Calculations on CdZn2In2O6 (space group R3m) (+1.5% biaxial strain in the (11-20) plane) with DFT (r2SCAN) (remark: without LO-TO splitting) yield a highest Γ-point phonon frequency of 689 cm-1.
Calculations on V2SiMoC4 (space group P3m1) (-1.5% biaxial (0001) strain at constant perpendicular cell length) with DFT (PBEsol) (remark: without LO-TO splitting) yield a highest Γ-point phonon frequency of 780 cm-1.
With DFT (r2SCAN), we obtain for LiKSO4 (space group I-4) (using the LiAgSO4 cell parameters) (remark: without LO-TO splitting) a highest Γ-point phonon frequency of 1168 cm-1.
With AM05, we obtain for ZnIr2Ga (space group Fm-3m) (remark: without LO-TO splitting) a highest Γ-point phonon frequency of 228 cm-1.